DFT results

At the rVV10 level, Sb$_{4}$Se$_{4}$BrCl$_{3}$ in P3m1 (-1.2% [1$\bar{1}$00] uniaxial strain) shows a cell volume per atom of 29.0 Å³ per atom.
According to DFT-LDA, Ba2Sr2Ca4Si3Ge in I4mm has a formation energy per atom of -0.58 eV/atom.